DFT results

corundum-type Mg4Nb2O9; PBE0; unit cell volume: 321.6 Å³; number of atoms in the cell: 30; volume per atom: 10.72 Å³
ordered Sr0.75Ca0.25O (Pm-3m); SG4; unit cell volume: 129.8 Å³; number of atoms in the cell: 8; volume per atom: 16.23 Å³